GaSe (0001) (P6₃/mmc) on a MgBe₂N₂ (0001) (P-3m1) substrate by r²SCAN+rVV10 -> work of separation 0.309 J/m², shortest distance across 3.12 Å, interface dipole -0.0154 eV
Ru(0001) on Ta2O5(110) (B-type pentoxide structure) by r²SCAN+rVV10 (remark: this method failed a lab check: a work of adhesion's change between two substrates) -> work of separation 1.48 J/m², work of adhesion (at most twice the metal's surface energy) 1.48 J/m², contact angle 123 degrees
NbIr₃ (111) (Pm-3m) on a NbTe₂ (20-1) (C2/m) substrate by r²SCAN+rVV10 -> work of separation 1.84 J/m², shortest distance across 2.61 Å, contact potential 0.28 eV
Pca21 ZrO2(210) on I-42d CuGaS2(101) by r²SCAN+rVV10 -> work of separation 0.99 J/m², shortest distance across 1.92 Å, interface dipole -1.65 eV
NbN (001) with a Ru (0001) overlayer by r²SCAN+rVV10 -> work of separation 3.44 J/m², work of adhesion (at most twice the metal's surface energy) 3.44 J/m², contact angle 86.5 degrees, spacing 2.17 Å
BiScO₃ (010) (Cc) on a ZnSe (110) (F-43m) substrate by r²SCAN+rVV10 -> work of separation 0.660 J/m², shortest distance across 1.93 Å
NaInSe₂ (10-14) (R-3m) on a Li₂Te (111) (Fm-3m) substrate by r²SCAN+rVV10 -> work of separation 0.43 J/m², shortest distance across 2.56 Å, interface dipole 0.37 eV
Bi₂GeTe₄ (0001) (R-3m) on a MoSe₂ (0001) (P6₃/mmc) substrate by r²SCAN+rVV10 -> work of separation 0.268 J/m², shortest distance across 3.68 Å, interface dipole -0.0336 eV
ZrO2-terminated BaZrO₃ (001) with a Ta (110) overlayer by r²SCAN+rVV10 (remark: this method failed a lab check: a work of adhesion's change between two substrates) -> work of separation 1.84 J/m², work of adhesion (at most twice the metal's surface energy) 1.84 J/m², contact angle 111 degrees
LiO (10-10) (P6₃/mmc) on a Ba₃In₂O₆ (001) (I4/mmm) substrate by r²SCAN+rVV10 -> work of separation 0.764 J/m², shortest distance across 1.78 Å, interface dipole -1.01 eV
MgTiO₃ (0001) (R-3) on an AlF₃ (10-11) (R-3c) substrate by r²SCAN+rVV10 -> work of separation 1.00 J/m², shortest distance across 1.80 Å, interface dipole -3.57 eV
CuAlSe₂ (101) (I-42d) on a Ho₂O₂Se (0001) (P-3m1) substrate by r²SCAN+rVV10 -> work of separation 0.695 J/m², shortest distance across 1.75 Å, interface dipole 1.25 eV
Amm2 BaTiO3(010) on R-3m KBiS2(10-14) by r²SCAN+rVV10 -> work of separation 0.57 J/m², shortest distance across 2.28 Å, interface dipole -0.05 eV
La₂O₃ (01-11) (P-3m1) on a La₂O₂Te (101) (I4/mmm) substrate by r²SCAN+rVV10 -> work of separation 1.19 J/m², shortest distance across 2.40 Å, interface dipole 0.254 eV
MnTe (11-20) (P6₃/mmc) on a CdS (11-20) (P6₃mc) substrate, fit 2 by r²SCAN+rVV10 -> work of separation 0.782 J/m², shortest distance across 2.43 Å, interface dipole 0.241 eV
Ir(111) on S-ended Ti2SC(0001) (211 MAX structure) by r²SCAN+rVV10 (remark: this method failed its lab check) -> work of separation 1.90 J/m², work of adhesion (at most twice the metal's surface energy) 1.90 J/m², contact angle 110 degrees
Fe₃Al (111) (Fm-3m) on an YGe₃ (001) (Cmcm) substrate by r²SCAN+rVV10 -> work of separation 3.20 J/m², shortest distance across 2.39 Å, contact potential -0.31 eV
NiAl (110) (Pm-3m) on a BaTiO₃ (11-20) (R3m) substrate, fit 2 by r²SCAN+rVV10 (remark: this method failed a lab check: work of separation) -> work of separation 1.23 J/m²
P-3m1 SrZn2P2(10-11) on Fm-3m BaO(100) by r²SCAN+rVV10 -> work of separation 0.923 J/m², shortest distance across 2.07 Å, interface dipole 2.25 eV
InGaN₂ (100) (Pmc2₁) [wurtzite (11-20)] on a KTaO₃ (110) (Pm-3m) substrate, fit 2 by r²SCAN+rVV10 -> work of separation 1.26 J/m², shortest distance across 1.87 Å, interface dipole 1.01 eV
InSe (0001) (P-6m2) on a LaAsTe (100) (Pnma) substrate by r²SCAN+rVV10 -> work of separation 0.493 J/m², shortest distance across 3.21 Å
YF₃ (111) with an Ag (001) overlayer by r²SCAN+rVV10 (remark: this method failed a lab check: a work of adhesion's change between two substrates) -> work of separation 0.480 J/m², work of adhesion (at most twice the metal's surface energy) 0.475 J/m², contact angle 129 degrees
Fm-3m Ir(110) on Cc Ga2Se3(010) by r²SCAN+rVV10 (remark: this method failed a lab check: work of separation) -> work of separation 2.52 J/m²
TaSi₂ (10-10) (P6₄22) on an YB₆ (110) (Pm-3m) substrate by r²SCAN+rVV10 -> work of separation 3.15 J/m², shortest distance across 1.99 Å, contact potential -1.71 eV